First-principles data

Rb5SiAs3 (space group Pnma) / r2SCAN+rVV10 / mean net atomic charge of Rb from Bader analysis 0.73 e / mean net atomic charge of Si from Bader analysis 1.01 e / mean net atomic charge of As from Bader analysis -1.56 e
Rb3Ge2TaO8 (space group P-3m1) / r2SCAN / mean net atomic charge of Rb from Bader analysis 0.87 e / mean net atomic charge of Ge from Bader analysis 2.45 e / mean net atomic charge of Ta from Bader analysis 3.11 e / mean net atomic charge of O from Bader analysis -1.33 e
platinum tin antimonide Pt2SnSb (space group Pmma) / r2SCAN / mean net atomic charge of Pt from Bader analysis -0.81 e / mean net atomic charge of Sn from Bader analysis 0.91 e / mean net atomic charge of Sb from Bader analysis 0.71 e
Sc6CuGa5 intermetallic (space group Cmmm) / r2SCAN / mean net atomic charge of Sc from Bader analysis 1.41 e / mean net atomic charge of Cu from Bader analysis -1.18 e / mean net atomic charge of Ga from Bader analysis -1.45 e
HfCuAg (space group P4/nmm) / r2SCAN / mean net atomic charge of Hf from Bader analysis 1.45 e / mean net atomic charge of Cu from Bader analysis -0.73 e / mean net atomic charge of Ag from Bader analysis -0.73 e
WCo5Al4 (space group P4/mmm) / r2SCAN / mean net atomic charge of W from Bader analysis 0.42 e / mean net atomic charge of Co from Bader analysis -1.69 e / mean net atomic charge of Al from Bader analysis 2.00 e
CsKBa2I6 (space group R3) / r2SCAN+rVV10 / mean net atomic charge of Cs from Bader analysis 0.84 e / mean net atomic charge of K from Bader analysis 0.85 e / mean net atomic charge of Ba from Bader analysis 1.52 e / mean net atomic charge of I from Bader analysis -0.79 e
Sc6ZnIn5 intermetallic (space group Cmmm) / r2SCAN / mean net atomic charge of Sc from Bader analysis 1.29 e / mean net atomic charge of Zn from Bader analysis -1.15 e / mean net atomic charge of In from Bader analysis -1.32 e
MgSrP3O2N5 (space group P21/c) / r2SCAN / mean net atomic charge of Sr from Bader analysis 1.67 e / mean net atomic charge of Mg from Bader analysis 1.75 e / mean net atomic charge of P from Bader analysis 3.69 e / mean net atomic charge of O from Bader analysis -1.63 e / mean net atomic charge of N from Bader analysis -2.25 e
Au2InAl intermetallic (space group P21/m) / r2SCAN / mean net atomic charge of Au from Bader analysis -1.30 e / mean net atomic charge of In from Bader analysis 0.74 e / mean net atomic charge of Al from Bader analysis 1.86 e
Mg4Zn2In5 (space group P2/m) / r2SCAN / mean net atomic charge of Mg from Bader analysis 1.51 e / mean net atomic charge of Zn from Bader analysis -1.09 e / mean net atomic charge of In from Bader analysis -0.77 e
Sr4Rh intermetallic (space group Fdd2) / r2SCAN / mean net atomic charge of Sr from Bader analysis 0.71 e / mean net atomic charge of Rh from Bader analysis -2.84 e
Y3MgRh4 intermetallic (space group R-3m) / r2SCAN / mean net atomic charge of Y from Bader analysis 1.61 e / mean net atomic charge of Mg from Bader analysis 1.55 e / mean net atomic charge of Rh from Bader analysis -1.59 e
mercury iron oxide HgFeO3 (space group P21/m) / r2SCAN+U+rVV10 / mean net atomic charge of Hg from Bader analysis 1.21 e / mean net atomic charge of Fe from Bader analysis 1.89 e / mean net atomic charge of O from Bader analysis -1.03 e
Ca8Pd5Pt (space group I-4) / r2SCAN / mean net atomic charge of Ca from Bader analysis 1.32 e / mean net atomic charge of Pd from Bader analysis -1.71 e / mean net atomic charge of Pt from Bader analysis -1.98 e
mercury zinc sulfide HgZnS2 (space group R3m) / r2SCAN / mean net atomic charge of Hg from Bader analysis 0.58 e / mean net atomic charge of Zn from Bader analysis 0.98 e / mean net atomic charge of S from Bader analysis -0.78 e
VWC (space group P3m1) / r2SCAN / mean net atomic charge of V from Bader analysis 1.19 e / mean net atomic charge of W from Bader analysis 0.52 e / mean net atomic charge of C from Bader analysis -1.71 e
Ca3SrN2Br2 (space group Pm) / r2SCAN / mean net atomic charge of Sr from Bader analysis 1.42 e / mean net atomic charge of Ca from Bader analysis 1.45 e / mean net atomic charge of N from Bader analysis -2.03 e / mean net atomic charge of Br from Bader analysis -0.85 e
Sr2MgZn2Sn2(PO4)4 (space group P1) / r2SCAN / mean net atomic charge of Sr from Bader analysis 1.72 e / mean net atomic charge of Mg from Bader analysis 1.77 e / mean net atomic charge of Zn from Bader analysis 0.97 e / mean net atomic charge of Sn from Bader analysis 1.19 e / mean net atomic charge of P from Bader analysis 3.86 e / mean net atomic charge of O from Bader analysis -1.56 e
yttrium gallium silicide YGa2Si (space group P4/mmm) / r2SCAN / mean net atomic charge of Y from Bader analysis 1.52 e / mean net atomic charge of Ga from Bader analysis -0.34 e / mean net atomic charge of Si from Bader analysis -0.85 e
Ba8RhPt2Sb (space group P2/m) / r2SCAN / mean net atomic charge of Ba from Bader analysis 0.96 e / mean net atomic charge of Rh from Bader analysis -1.91 e / mean net atomic charge of Pt from Bader analysis -1.92 e / mean net atomic charge of Sb from Bader analysis -1.93 e
MgP2O6 (magnesium metaphosphate) (space group C2/c) / r2SCAN / mean net atomic charge of Mg from Bader analysis 1.79 e / mean net atomic charge of P from Bader analysis 3.89 e / mean net atomic charge of O from Bader analysis -1.60 e
BiPS4 (bismuth tetrathiophosphate) (space group Ibca) / r2SCAN+rVV10 / mean net atomic charge of Bi from Bader analysis 1.45 e / mean net atomic charge of P from Bader analysis 1.58 e / mean net atomic charge of S from Bader analysis -0.76 e
PdPt2Bi4 (space group C2/m) / r2SCAN+rVV10 / mean net atomic charge of Pd from Bader analysis -0.36 e / mean net atomic charge of Pt from Bader analysis -0.85 e / mean net atomic charge of Bi from Bader analysis 0.52 e
Hf3PN6 (space group Cmc21) / r2SCAN / mean net atomic charge of Hf from Bader analysis 2.51 e / mean net atomic charge of P from Bader analysis 3.55 e / mean net atomic charge of N from Bader analysis -1.85 e
Ce3NiPt2In3 (space group P-62m) / r2SCAN / mean net atomic charge of Ce from Bader analysis 1.47 e / mean net atomic charge of Ni from Bader analysis -0.78 e / mean net atomic charge of Pt from Bader analysis -1.62 e / mean net atomic charge of In from Bader analysis -0.13 e
V2InC (space group P63/mmc) / r2SCAN / mean net atomic charge of V from Bader analysis 1.19 e / mean net atomic charge of In from Bader analysis -0.53 e / mean net atomic charge of C from Bader analysis -1.86 e
C9H9NO2 (space group P-1) / r2SCAN+rVV10 / mean net atomic charge of C from Bader analysis 0.26 e / mean net atomic charge of H from Bader analysis 0.17 e / mean net atomic charge of O from Bader analysis -1.23 e / mean net atomic charge of N from Bader analysis -1.35 e
gadolinium technetium rhodium silicide GdTcRhSi2 (space group I-4m2) / r2SCAN / mean net atomic charge of Gd from Bader analysis 1.66 e / mean net atomic charge of Tc from Bader analysis -0.72 e / mean net atomic charge of Rh from Bader analysis -1.14 e / mean net atomic charge of Si from Bader analysis 0.10 e
strontium cerium zirconium oxide Sr2CeZrO6 (space group P21/c) / r2SCAN / mean net atomic charge of Sr from Bader analysis 1.61 e / mean net atomic charge of Ce from Bader analysis 2.32 e / mean net atomic charge of Zr from Bader analysis 2.64 e / mean net atomic charge of O from Bader analysis -1.37 e
Hf6BAs2 (space group P-62m) / r2SCAN / mean net atomic charge of Hf from Bader analysis 0.95 e / mean net atomic charge of B from Bader analysis -1.93 e / mean net atomic charge of As from Bader analysis -1.87 e
Zr3Co (space group Cmcm) / r2SCAN / mean net atomic charge of Zr from Bader analysis 0.64 e / mean net atomic charge of Co from Bader analysis -1.92 e